Computed values

Na₄Sc₃RuO₈ (space group R3̄m) / r2SCAN meta-GGA / net magnetic moment μ 0.0 μB per atom